First-principles data

According to r2SCAN, Mg2Sc3CrS8 [R-3m] has a quadrupole coupling size (Sc) of 4.60 MHz, a highest NQR line (Sc) of 0.970 MHz, a field gradient Vzz (Cr) of 0.61 ×10²¹ V/m², a field gradient's asymmetry (Cr) of 0.00, a quadrupole coupling size (Cr) of 2.22 MHz and a highest NQR line (Cr) of 1.11 MHz.
At the r2SCAN level, LaRh$_{5}$SbP$_{2}$ [P4/mmm, #123] shows a quadrupole coupling size (Sb) of 48.2 MHz, a highest NQR line (Sb) of 14.5 MHz, a field gradient Vzz (P) of -4.41 ×10²¹ V/m² and a field gradient's asymmetry (P) of 0.00.
According to r2SCAN, ZnIn$_{2}$Ga$_{8}$ [P4/mmm, #123] has a quadrupole coupling size (In) of 6.66 MHz and a highest NQR line (In) of 1.11 MHz.
At the r2SCAN level, RbIn(SeO$_{3}$)$_{2}$ [Pnma, #62] shows a quadrupole coupling size (In) of 34.8 MHz and a highest NQR line (In) of 5.41 MHz.
According to r2SCAN, La$_{2}$Pt$_{4}$CuSb$_{3}$ [P-4m2, #115] has a quadrupole coupling size (Cu) of 11.9 MHz and a highest NQR line (Cu) of 5.93 MHz.
At the r²SCAN+rVV10 level, LaO [P6$_{3}$/m, #176] shows a quadrupole coupling size (O) of 0.272 MHz and a highest NQR line (O) of 0.081 MHz.
At the r2SCAN level, AgGeIO$_{6}$ [P-31c, #163] shows a quadrupole coupling size (O) of 8.32 MHz and a highest NQR line (O) of 2.28 MHz.
At the r2SCAN level, Ca2AlTaO6 [C2/m] shows a quadrupole coupling size (Al) of 0.731 MHz, a highest NQR line (Al) of 0.204 MHz, a field gradient Vzz (Ta) of 3.82 ×10²¹ V/m², a field gradient's asymmetry (Ta) of 0.95, a quadrupole coupling size (Ta) of 293 MHz and a highest NQR line (Ta) of 56.6 MHz.
At the r²SCAN+U+rVV10 level, Cs2MoBr2Cl4 [I4/mmm] shows a quadrupole coupling size (Mo) of 6.94 MHz, a highest NQR line (Mo) of 2.08 MHz, a field gradient Vzz (Br) of 27.8 ×10²¹ V/m², a field gradient's asymmetry (Br) of 0.00, a quadrupole coupling size (Br) of 208 MHz and a highest NQR line (Br) of 104 MHz.
According to r2SCAN, Nb$_{8}$Co$_{2}$RhSb$_{4}$ [I-42m, #121] has a quadrupole coupling size (Co) of 7.71 MHz, a highest NQR line (Co) of 1.61 MHz, a field gradient Vzz (Rh) of -4.61 ×10²¹ V/m², a field gradient's asymmetry (Rh) of 0.00, a field gradient Vzz (Sb) of 6.33 ×10²¹ V/m² and a field gradient's asymmetry (Sb) of 0.02.
At the r²SCAN+rVV10 level, CsLiCl$_{2}$ [C2/c, #15] shows a quadrupole coupling size (Li) of 0.031 MHz and a highest NQR line (Li) of 0.018 MHz.
At the r²SCAN+U level, CsSr$_{2}$Cr$_{2}$F$_{11}$ [I4/mmm, #139] shows a quadrupole coupling size (Sr) of 2.22 MHz, a highest NQR line (Sr) of 0.370 MHz, a field gradient Vzz (Cr) of 0.92 ×10²¹ V/m², a field gradient's asymmetry (Cr) of 0.00, a quadrupole coupling size (Cr) of 3.32 MHz and a highest NQR line (Cr) of 1.66 MHz.
At the r²SCAN+rVV10 level, NaCu$_{2}$SbCl$_{6}$ [R-3, #148] shows a quadrupole coupling size (Cu) of 51.2 MHz, a highest NQR line (Cu) of 25.6 MHz, a field gradient Vzz (Sb) of -1.39 ×10²¹ V/m², a field gradient's asymmetry (Sb) of 0.00, a quadrupole coupling size (Sb) of 18.3 MHz and a highest NQR line (Sb) of 5.48 MHz.
According to r2SCAN, Ti$_{5}$CoAs$_{2}$ [I4/mcm, #140] has a quadrupole coupling size (As) of 69.7 MHz and a highest NQR line (As) of 39.7 MHz.
At the r2SCAN level, Mg$_{5}$Ga$_{2}$Al [P6$_{3}$/mmc, #194] shows a quadrupole coupling size (Al) of 2.95 MHz and a highest NQR line (Al) of 0.884 MHz.
At the r2SCAN level, KAl(BH$_{4}$)$_{4}$ [Fddd, #70] shows a quadrupole coupling size (Al) of 4.50 MHz, a highest NQR line (Al) of 1.35 MHz, a field gradient Vzz (B) of -1.12 ×10²¹ V/m², a field gradient's asymmetry (B) of 0.43, a quadrupole coupling size (B) of 1.10 MHz and a highest NQR line (B) of 0.565 MHz.
At the r²SCAN+rVV10 level, RbKNa$_{2}$I$_{4}$ [P2/m, #10] shows a quadrupole coupling size (K) of 0.944 MHz and a highest NQR line (K) of 0.475 MHz.
According to r2SCAN, Ca2Co2RhIr2B4 [Fmmm] has a quadrupole coupling size (Co) of 31.1 MHz, a highest NQR line (Co) of 6.05 MHz, a field gradient Vzz (Rh) of 5.49 ×10²¹ V/m² and a field gradient Vzz (B) of 0.70 ×10²¹ V/m².
At the r²SCAN+rVV10 level, Tl$_{3}$Sc$_{2}$InSe$_{6}$ [C2/m, #12] shows a quadrupole coupling size (In) of 5.98 MHz and a highest NQR line (In) of 0.995 MHz.
According to r2SCAN, Ti2CrPd [P4/mmm] has a quadrupole coupling size (Cr) of 13.9 MHz, a highest NQR line (Cr) of 6.96 MHz, a field gradient Vzz (Pd) of -7.87 ×10²¹ V/m², a field gradient's asymmetry (Pd) of 0.00, a quadrupole coupling size (Pd) of 126 MHz and a highest NQR line (Pd) of 37.7 MHz.
At the r2SCAN level, Ru2TiGa [P4/mmm] shows a quadrupole coupling size (Ti) of 6.09 MHz, a highest NQR line (Ti) of 1.30 MHz, a field gradient Vzz (Ga) of 2.90 ×10²¹ V/m², a field gradient's asymmetry (Ga) of 0.00, a quadrupole coupling size (Ga) of 12.0 MHz and a highest NQR line (Ga) of 6.00 MHz.
According to r2SCAN, Y3FeAl3Sn2 [P-62m] has a quadrupole coupling size (Al) of 8.92 MHz, a highest NQR line (Al) of 2.67 MHz, a field gradient Vzz (Sn) of -12.2 ×10²¹ V/m² and a field gradient's asymmetry (Sn) of 0.00.
According to r²SCAN+rVV10, KNaN [C2/m, #12] has a quadrupole coupling size (Na) of 0.583 MHz, a highest NQR line (Na) of 0.308 MHz, a field gradient Vzz (N) of 3.73 ×10²¹ V/m², a field gradient's asymmetry (N) of 0.52, a quadrupole coupling size (N) of 1.84 MHz and a highest NQR line (N) of 1.62 MHz.
According to r2SCAN, LaYPdCu [Amm2, #38] has a quadrupole coupling size (Cu) of 25.2 MHz and a highest NQR line (Cu) of 13.7 MHz.
According to r2SCAN, Pd$_{2}$PtSb [P4/mmm, #123] has a quadrupole coupling size (Sb) of 24.1 MHz and a highest NQR line (Sb) of 7.24 MHz.
At the r²SCAN+U+rVV10 level, RbNaCoBr$_{4}$ [P2$_{1}$/m, #11] shows a quadrupole coupling size (Na) of 1.32 MHz, a highest NQR line (Na) of 0.675 MHz, a field gradient Vzz (Co) of 1.16 ×10²¹ V/m², a field gradient's asymmetry (Co) of 0.79, a quadrupole coupling size (Co) of 11.8 MHz and a highest NQR line (Co) of 2.37 MHz.
According to r²SCAN+rVV10, Rb$_{2}$TiBr$_{5}$Cl [I4mm, #107] has a quadrupole coupling size (Ti) of 7.48 MHz, a highest NQR line (Ti) of 1.60 MHz, a field gradient Vzz (Cl) of 7.00 ×10²¹ V/m², a field gradient's asymmetry (Cl) of 0.00, a quadrupole coupling size (Cl) of 13.8 MHz and a highest NQR line (Cl) of 6.91 MHz.
At the r2SCAN level, KBrF$_{4}$ [I4/mcm, #140] shows a quadrupole coupling size (Br) of 1193 MHz, a highest NQR line (Br) of 596 MHz, a field gradient Vzz (F) of 20.0 ×10²¹ V/m² and a field gradient's asymmetry (F) of 0.12.
According to r2SCAN, BaMgHgF$_{6}$ [Imma, #74] has a quadrupole coupling size (Mg) of 4.33 MHz and a highest NQR line (Mg) of 1.25 MHz.
According to r2SCAN, CuInTi$_{4}$Se$_{8}$ [R3m, #160] has a quadrupole coupling size (In) of 75.1 MHz and a highest NQR line (In) of 12.5 MHz.
According to r²SCAN+U, CoAlIrO6 [P-31c] has a quadrupole coupling size (Al) of 2.15 MHz, a highest NQR line (Al) of 0.601 MHz, a field gradient Vzz (O) of 6.22 ×10²¹ V/m², a field gradient's asymmetry (O) of 0.17, a quadrupole coupling size (O) of 3.85 MHz and a highest NQR line (O) of 1.15 MHz.
According to r²SCAN+rVV10, Na$_{2}$MnTe$_{2}$ [Ibam, #72] has a quadrupole coupling size (Mn) of 6.11 MHz, a highest NQR line (Mn) of 1.73 MHz, a field gradient Vzz (Te) of -11.7 ×10²¹ V/m² and a field gradient's asymmetry (Te) of 0.51.